Simulation summary

EuPtAl2 (R-3m) / HSE06 / mean atomic volume 22.3 Å³ per atom
Sn5Te6 (R-3m), (0001) surface / the study of adsorption in HSE06+D4 (starting from r2SCAN's structures) / adsorption energy ΔE_H calculated with HSE06+D4 0.56 eV
Ca2Ti3O8 (C2/m) / a fit to the RPA's screening (on r2SCAN's bands) / range-separation parameter μ 1.40 Å⁻¹
Co2AgSn4 (R-3m) / HSE06 / formation energy per atom 0.15 eV per atom